| Crystal | Symmetry | System | Theory | Seebeck coefficient with 10²⁰ electrons per cm³ at 300 K, with scattering in proportion to the density of states [μV/K] | Seebeck coefficient with 10²⁰ holes per cm³ at 300 K, with scattering in proportion to the density of states [μV/K] |
|---|---|---|---|---|---|
| triclinic K11O16P4Rb3Se3 | P1, triclinic | temperature: 300, doping: 20 | scattering in proportion to the density of states in r2SCAN | -245 | 300 |